Simulation summary

| crystal | space group | theory | remark | result |
|---|---|---|---|---|
| GeMgNP | P3m1 | r2SCAN | - | volume of the unit cell 67.15 Å³; number of formula units Z 1 |
| AgCdInMgS$_{4}$ | Cm | PBEsol | - | volume of the unit cell (Z = 2) 379.6 Å³ |
| CdNi(CN)2 | P31m | r2SCAN | - | volume of the unit cell 249.3 Å³; number of formula units Z 3 |
| NbTa$_{2}$Ti$_{4}$ | P$\bar{1}$ | r2SCAN | - | volume of the unit cell 123.3 Å³; number of atoms in the cell 7 |
| Nb3Mn8Rh | P3m1 | r2SCAN | - | volume of the unit cell 172.7 Å³; number of formula units Z 1 |
| PdPtRuSi$_{3}$ | P4mm | MACE-MPA-0 (machine-learned potential) | doubtful: it relaxed to a cell whose proportions differ from the given one's by over 8% | volume of the unit cell (Z = 1) 83.40 Å³; volume per atom 13.90 Å³ |
| MgN$_{2}$Sn | Cm | PBEsol | - | volume of the unit cell 223.8 Å³; number of atoms in the cell 16 |
| FeIn | Cmmm | r2SCAN | - | volume of the unit cell (12 atoms) 223.1 Å³ |
| Ca$_{3}$In$_{3}$MgSr | R3m | PBEsol | - | volume of the unit cell (hexagonal axes) 694.5 Å³; number of atoms in the cell 24 |
| Ge$_{2}$SnTe$_{3}$ | P$\bar{3}$m1 | PBE | - | volume of the unit cell (Z = 1) 172.7 Å³ |
| Br$_{4}$Cl$_{2}$Cs$_{2}$Te | I4/mmm | HSE06 | - | volume of the unit cell 675.8 Å³; number of formula units Z 2; volume per atom 37.54 Å³ |
| La$_{3}$MoN$_{5}$ | I4/mcm | r2SCAN | - | volume of the unit cell (36 atoms) 564.8 Å³; volume per atom 15.69 Å³ |
| MnNbP$_{2}$ | P$\bar{3}$m1 | PET-OMat-S (machine-learned potential) | - | volume of the unit cell (4 atoms) 58.88 Å³ |
| InNi$_{6}$Sc$_{3}$Zn$_{2}$ | Immm | r2SCAN | - | volume of the unit cell (24 atoms) 334.8 Å³ |
| T2-Al$_{2}$C$_{2}$Mg | - | r2SCAN | - | volume of the unit cell (Z = 1) 57.00 Å³ |
| RhZr$_{5}$ | P4/mmm | r2SCAN | - | volume of the unit cell (6 atoms) 127.9 Å³ |